DFT results

- VWN$_{2}$Se$_{2}$ (space group P4/mmm, #123): DFT (LDA) net moment per formula unit 0.14 μB
- AuCrGeSe$_{3}$ (space group Cmcm, #63): DFT-r2SCAN net moment per formula unit 0.00 μB
- CuCd2GaS4 (space group I-42m): DFT-r2SCAN net moment per formula unit 0.00 μB
- Ho$_{2}$C$_{2}$Se (space group C2/c, #15): DFT-r2SCAN (remark: 4f moments left out) net moment per formula unit 0.00 μB
- Sr$_{2}$SbTe$_{2}$F$_{3}$ (space group P4/nmm, #129): rev-vdW-DF2 net moment per formula unit 0.00 μB
- PtSnSe$_{3}$ (platinum tin selenide) (space group Pnma, #62): rev-vdW-DF2 net moment per formula unit 0.00 μB
- Mn6MoW2 (space group Fmmm): DFT-PBEsol (remark: doubtful: it relaxed to a cell whose proportions differ from the given one's by over 8%; another spin order may be lower) net moment per formula unit 6.90 μB
- L12 PtNi3 (space group Pm-3m): DFT-PBEsol net moment per formula unit 2.34 μB
- Li$_{2}$CuN (lithium copper nitride) (space group P6$_{3}$/mmc, #194): DFT-r2SCAN net moment per formula unit 0.00 μB
- β-Na$_{2}$S$_{2}$ (space group P6$_{3}$/mmc, #194): r2SCAN+rVV10 net moment per formula unit 0.00 μB
- Zr2N2S (space group P-3m1): r2SCAN+rVV10 net moment per formula unit 0.00 μB
- Ta$_{2}$V$_{4}$O$_{13}$ (tantalum vanadium oxide) (space group C2/m, #12): DFT-r2SCAN net moment per formula unit 4.00 μB